{"compound": "IrCsSe2", "space_group": "R-3m", "method": "r2SCAN+rVV10", "cell volume V (hexagonal axes, 12 atoms) [Å³]": 300.2}
{"compound": "orthorhombic-I ZrO2", "space_group": "Pbca", "method": "r²SCAN", "cell volume [Å³]": 271.2, "number of atoms in the cell": 24}
{"compound": "CsCaIBr2", "space_group": "I4/mcm", "method": "r2SCAN+rVV10", "unit cell volume (20 atoms) [Å³]": 767.0}
{"compound": "Cd3Ga3Sb3SeS2", "space_group": "Cm", "method": "GGA-PBEsol", "remark": "doubtful: it relaxed to a cell whose proportions differ from the given one's by over 8%", "unit cell volume [Å³]": 651.9, "number of formula units Z": 2, "volume per atom [Å³]": 27.16}
{"compound": "TcLiF6", "space_group": "Fm-3m", "method": "SevenNet-0 (machine-learned potential)", "cell volume (32 atoms) [Å³]": 486.3}
{"compound": "LuBi2O4I", "space_group": "P4/mmm", "method": "GGA-PBE", "unit cell volume (8 atoms) [Å³]": 151.8}
{"compound": "RhLiO2", "space_group": "Fd-3m", "method": "GGA-PBEsol", "unit cell volume [Å³]": 605.8, "number of atoms in the cell": 64, "volume per atom [Å³]": 9.465}
{"compound": "ZnTiSc2N", "space_group": "P4/mmm", "method": "TM", "unit-cell volume (Z = 1) [Å³]": 78.37}
{"compound": "B1 InN", "method": "r²SCAN", "conventional cell volume (Z = 4) [Å³]": 100.8}
{"compound": "W2SrBaO8", "space_group": "I-4", "method": "PET-MAD-S 1.6 (machine-learned potential)", "cell volume [Å³]": 377.0, "number of formula units Z": 2}
{"compound": "HfGaAs2F", "space_group": "P-6m2", "method": "PET-MAD-S 1.6 (machine-learned potential)", "conventional cell volume (5 atoms) [Å³]": 101.5}
{"compound": "Ta4Li3CsSe12", "space_group": "Im-3", "method": "MACE-MPA-0 (machine-learned potential)", "unit-cell volume (40 atoms) [Å³]": 949.4}
{"compound": "Bi2La", "space_group": "Cmce", "method": "r2SCAN+rVV10", "unit-cell volume (24 atoms) [Å³]": 790.8, "volume per atom [Å³]": 32.95}
{"compound": "ReNaCsS4", "space_group": "P2_1/m", "method": "r2SCAN+rVV10", "unit-cell volume (14 atoms) [Å³]": 388.8, "volume per atom [Å³]": 27.77}
{"compound": "Fe4U3Ge4", "space_group": "Immm", "method": "r²SCAN", "volume of the unit cell [Å³]": 388.7, "number of atoms in the cell": 22}
{"compound": "LiGdHfO4", "space_group": "C2/m", "method": "r²SCAN", "conventional cell volume [Å³]": 720.7, "number of atoms in the cell": 56}